Computed values

r2SCAN gives Cs3KTl2F9 in P-3m1, #164 a cell volume V (15 atoms) of 310.2 Å³.

WC gives Au in Fm-3m a volume of the conventional unit cell (4 atoms) of 68.58 Å³ and a volume per atom of 17.15 Å³.